Calculated properties

With r2SCAN+rVV10, we obtain for K3Fe5S9 (P-3m1) a cell volume V (17 atoms) of 350.9 Å³ and a volume per atom of 20.64 Å³.

Calculations on Ga$_{2}$Al$_{2}$P$_{3}$As (P3m1, #156) with GFN1-xTB (tight binding) yield a cell volume V of 176.7 Å³ and a number of atoms in the cell of 8.

With r2SCAN meta-GGA, we obtain for Ga$_{2}$Al$_{2}$N$_{3}$P (Cm, #8) a cell volume (Z = 2) of 207.7 Å³.

With r2SCAN+D3(BJ)-ATM, we obtain for Hg$_{2}$Zn$_{3}$S$_{3}$Te$_{2}$ (R3m, #160) a unit cell volume (hexagonal axes) of 754.8 Å³ and a number of formula units Z of 3.

Calculations on the cadmium technetium oxide Cd$_{6}$TcO$_{8}$ (Fm$\bar{3}$m, #225) with r2SCAN meta-GGA yield a unit cell volume (60 atoms) of 815.4 Å³.

With DFT (PBEsol), we obtain for the Ti-Ta-Nb-Ru compound Ti$_{2}$TaNbRu$_{4}$ (P4/mmm, #123) a cell volume of 118.6 Å³, a number of formula units Z of 1 and a volume per atom of 14.83 Å³.

With DFT-LDA, we obtain for Ag$_{3}$Bi$_{2}$SbS$_{6}$ (P$\bar{3}$m1, #164) a cell volume V of 246.2 Å³, a number of atoms in the cell of 12 and a volume per atom of 20.52 Å³.

Calculations on Li$_{2}$BaMnV$_{2}$O$_{8}$ (P$\bar{3}$, #147) with r2SCAN+U yield a volume of the conventional unit cell of 174.6 Å³, a number of atoms in the cell of 14 and a volume per atom of 12.47 Å³.

With SevenNet-0 (machine-learned potential), we obtain for Na4Ta3NbO12 (Im-3m) a cell volume V (40 atoms) of 507.7 Å³ and a volume per atom of 12.69 Å³.

Calculations on Zr4Cu2In5 (C2/m) with r2SCAN meta-GGA yield a cell volume (Z = 2) of 456.3 Å³.

With r2SCAN meta-GGA, we obtain for the strontium tantalum nitride SrTaN$_{2}$ (R$\bar{3}$m, #166) a unit-cell volume (hexagonal axes) of 158.0 Å³ and a number of atoms in the cell of 12.

With r2SCAN meta-GGA, we obtain for the tungsten iron phosphide WFe$_{3}$P$_{2}$ (Pmn2$_{1}$, #31) a cell volume V of 139.0 Å³ and a number of atoms in the cell of 12.

Calculations on Tl$_{2}$Ge$_{2}$O$_{7}$ (P2$_{1}$/c, #14) with HSEsol yield a volume of the conventional unit cell of 293.3 Å³ and a number of atoms in the cell of 22.

Calculations on Sn2CGe (P-6m2) with rev-vdW-DF2 yield a conventional cell volume (4 atoms) of 85.08 Å³.

Calculations on TiS2 (R-3m) with rev-vdW-DF2 yield a cell volume (hexagonal axes, 18 atoms) of 343.5 Å³.

With DFT (PBEsol), we obtain for the cesium palladium mercury chloride Cs$_{2}$PdHg$_{2}$Cl$_{8}$ (C2/m, #12) a volume of the unit cell of 766.8 Å³ and a number of atoms in the cell of 26.